Simulation summary

* Ag1 Al1 S4 Sn1 (I-4): r2SCAN modulus of elasticity in shear 16.6 GPa, Young's modulus 43.1 GPa, Poisson's ratio 0.30, ρ 3.75 g/cc, bulk modulus −V(∂P/∂V) 35.4 GPa, A_U 1.3
* lanthanum borogermanate stillwellite (P31), Ge_La center, Δμ at the growth limit of lowest defect ΔH_f: r2SCAN with HSE06 band edges formation energy in the +1 charge state with the Fermi level at the valence band maximum 1.42 eV, formation energy in the 0 charge state with the Fermi level at the valence band maximum 3.64 eV, formation energy in the -1 charge state with the Fermi level at the valence band maximum 5.43 eV
* Ca1 Ga2 Pt2 Sr1 (P-3m1), at the lattice parameters of SrYPt2Ga2: HSE06 electronic density of states near the Fermi level (within about 0.2 eV) 0.541 states/eV per atom
* Ag1 Nb1 O4 Rb2 (I-4): r2SCAN VB1–VB2 splitting 0.73 eV
* CdGa2Te2Se2 (C2): r2SCAN+rVV10 cadmium 4d occupation number per atom 10, centroid of the occupied Cd 4d PDOS (E_VBM = 0) -8.32 eV, gallium 4s occupation number per atom 1.1, centroid of the occupied Ga 4s PDOS (E_VBM = 0) -7.02 eV, gallium 4p occupation number per atom 1.8, tellurium 5s occupation number per atom 1.7
* strontium plumbate (SrPbO3) (C2/m): r2SCAN minimum optical phonon frequency ω_min at the Γ point (imaginary modes negative) 76.89 1/cm, ⟨ε_∞⟩ 4.586, directionally averaged long-wavelength refractive index 2.142
* P63/m Nb3S4(10-10) on Fm-3m DyH2(111): r2SCAN+rVV10 interface separation energy 1.70 J m-2, shortest interfacial contact distance 2.04 Å, Φ(film) − Φ(substrate) 2.16 eV
* Ba1 Ge1 Mg3 N4 (Cm), temperature: 600 K: r2SCAN a-axis lattice thermal conductivity of a single 100 nm grain 2.1 W m-1 K-1, b-axis lattice thermal conductivity of a single 100 nm grain 4.0 W m-1 K-1, c-axis lattice thermal conductivity of a single 100 nm grain 2.1 W m-1 K-1
* O9 Te2 V2 (Fdd2): HSE06 total magnetic moment per atom 0.0 μ_B/atom
* lanthanum disilicate (La2Si2O7) (P1), H_i center: HSE06 (+1/−1) charge transition level above the VBM 4.35 eV, (+1/−1) charge transition level below the CBM 1.81 eV
* La3Ag4Au2 (C2/m): r2SCAN N(E_F) 0.79 per eV per atom
* Ag4 Ru1 Y5 (P4/mmm): r2SCAN second-order elastic constant C11 122 GPa, second-order elastic constant C12 56.4 GPa, second-order elastic constant C13 61.0 GPa, second-order elastic constant C33 111 GPa, second-order elastic constant C44 34.5 GPa, second-order elastic constant C66 30.4 GPa
* Mn3 Pd12 Ti1 (P4/mmm): r2SCAN relative change in magnetic moment per unit volumetric strain, (dM/M)/(dV/V) 0.20, bulk modulus −V(∂P/∂V) 169 GPa
* Aurivillius-phase strontium bismuth tantalate (Cmc21), Sn_Bi center, Δμ at the growth limit of lowest defect ΔH_f: r2SCAN with HSE06 band edges formation energy in the +1 charge state with the Fermi level at the valence band maximum -0.83 eV, formation energy in the 0 charge state with the Fermi level at the valence band maximum 1.77 eV, formation energy in the -1 charge state with the Fermi level at the valence band maximum 4.01 eV
* amorphous Al55Hf45 oxynitride with 20% N: r2SCAN with HSE06's shift (remark: a learned potential made the glass) calculated Tauc optical gap 4.440 eV, n at 633 nm 2.014
* Ba6 O1 S2 Se3 (C2/m): HSE06 calculated minimum direct band gap 2.88 eV, calculated E_gap with SO coupling 2.67 eV
* yttrium monoxide (YO) (Pmmn): r2SCAN E_above_hull 97 meV/atom, cohesive energy per atom 6.61 eV/atom, ρ 4.66 g/cc
* Bi1 Pd1 Se1 (P3m1): r2SCAN hyperbolic window width 0.00 eV, average interband dielectric loss factor ε″ over the 800–2500 nm band 29
* B4 Ga1 Na3 O9 (P21/m), temperature: 600 K: r2SCAN median MFP of heat-carrying phonons 11 nm, median phonon group velocity (heat-carrying modes) 3.2 km/s, κ-weighted median phonon relaxation time 3.1 ps
* Be4 Hg1 S5 (I-4): r2SCAN ρ 4.048 g/cc, nearest-neighbor distance averaged over all atoms 2.155 Å, a-axis length 7.986 Å, lattice parameter c 5.106 Å, average distance from the Be site to its 4 nearest neighbors 2.132 Å
* Cmc21 Sr2Nb2O7(010) on Pa-3 PtAs2(100): r2SCAN+rVV10 interface separation energy 0.372 J m-2, shortest interfacial contact distance 1.91 Å, interface dipole -1.21 eV
* Cu3 Fe1 Sc4 (P4/mmm): r2SCAN with spin–orbit coupling orbital moment per Fe atom (M ∥ c) 0.052 Bohr magnetons, orbital moment μ_L of Fe for spins parallel to the a axis 0.056 Bohr magnetons
* Al1 Ni6 Zn1 (P4/mmm): r2SCAN average Bader charge of Ni -0.40 e, average Bader charge of Zn 0.32 e, average Bader charge of Al 2.06 e
* Cu1 Pd1 Sc1 Sn1 (F-43m): HSE06 calculated energy gap 0.0 eV